First-principles data

CaLa2Ag2 (space group #127); r2SCAN; energy above hull (E_hull) 27 meV per atom; cohesive energy 3.35 eV/atom; D(EF) 1.32 per eV per atom; bare Sommerfeld coefficient 15.60 mJ/(mol K²); density 5.85 g cm⁻³
BaAu4Sn12 (space group Im-3); r2SCAN; energy above hull (E_hull) 0.0 meV per atom; cohesive energy 3.46 eV/atom; D(EF) 0.33 per eV per atom; bare Sommerfeld coefficient 13.1 mJ/(mol K²); density 8.64 g cm⁻³; heat of formation with spin-orbit effects included -0.243 eV/atom
RhPd3Pt2 (space group #123); r2SCAN; energy above hull (E_hull) 39 meV per atom; cohesive energy 4.84 eV/atom; D(EF) 1.40 per eV per atom; bare Sommerfeld coefficient 19.86 mJ/(mol K²); density 15.07 g cm⁻³; heat of formation with spin-orbit effects included 0.005 eV/atom
AgZn2Al (space group R3m); r2SCAN; energy above hull (E_hull) 44 meV per atom; cohesive energy 2.34 eV/atom; D(EF) 0.27 per eV per atom; bare Sommerfeld coefficient 2.52 mJ/(mol K²); density 7.11 g cm⁻³
Mg5NiAg (space group #123); r2SCAN; energy above hull (E_hull) 84 meV per atom; cohesive energy 2.34 eV/atom; D(EF) 0.42 per eV per atom; bare Sommerfeld coefficient 6.93 mJ/(mol K²); density 3.55 g cm⁻³
PdCu2Au9 (space group #123); r2SCAN; energy above hull (E_hull) 12 meV per atom; cohesive energy 3.60 eV/atom; D(EF) 0.25 per eV per atom; bare Sommerfeld coefficient 7.1 mJ/(mol K²); density 16.96 g cm⁻³; heat of formation with spin-orbit effects included -0.054 eV/atom
Ba5Ca2Nb3O15 (space group #87); r2SCAN; energy above hull (E_hull) 39 meV per atom; cohesive energy 6.19 eV/atom; D(EF) 0.30 per eV per atom; bare Sommerfeld coefficient 17.5 mJ/(mol K²); density 5.67 g cm⁻³
LaCu2Zn2 (space group I4/mmm); r2SCAN; energy above hull (E_hull) 47 meV per atom; cohesive energy 3.17 eV/atom; D(EF) 0.64 per eV per atom; bare Sommerfeld coefficient 7.60 mJ/(mol K²); density 7.28 g cm⁻³